Calculated properties

Zn2CrTa2O8 [P-1] by r2SCAN+U => stiffness matrix element C44 27.7 GPa, stiffness matrix element C55 46.6 GPa, stiffness matrix element C66 70.4 GPa, stiffness matrix element C14 -5.7 GPa, stiffness matrix element C15 9.2 GPa, stiffness matrix element C16 13.2 GPa
Cd₂K₃CsH₈ [P3̄m1] by r2SCAN => heat of formation -0.18 eV/atom
TaPtS5 [Cmcm] by r2SCAN + spin-orbit coupling (remark: The undoped crystal's own electrons and holes change the coefficient by 10 μV/K or more up to 10²⁰ per cm³ at 300 K, up to 10²¹ at 600 K and up to 10²¹ at 900 K, and the second set's often at heavier doping and lower temperature too. Those values hang on the overlap, and on giving electrons and holes the same relaxation time. r2SCAN can close a real gap. HSE06 gives these bands no gap) => Seebeck coefficient α at 300 K without doping 4 μV K⁻¹
GaZn₂Ti₉ [P4/mmm] by r2SCAN => Ti 3d contribution to N(EF) in states per eV per Ti atom 1.00, Zn 3d contribution to N(EF) in states per eV per Zn atom 0.019, Ga 4s contribution to N(EF) in states per eV per Ga atom 0.007, Ga 4p contribution to N(EF) in states per eV per Ga atom 0.094